DFT results

InGa2P3 (I-4m2), -1.2% biaxial strain in the (001) plane
functional: DFT-PBEsol
lowest optical phonon at the zone centre (negative if imaginary): 70.01 cm⁻¹
mean lattice thermal conductivity at 300 K: 45.14 W/(m K)
lattice thermal conductivity across the c axis at 300 K: 50.81 W/(m K)
mean lattice thermal conductivity at 300 K with a single isotope of each element: 47.23 W/(m K)

monoclinic strontium pyrophosphate (C2/m, #12)
functional: DFT-r2SCAN
lowest optical phonon at the zone centre (negative if imaginary): 51.61 cm⁻¹
mean electronic relative permittivity: 2.567
long-wavelength refractive index (mean over directions): 1.602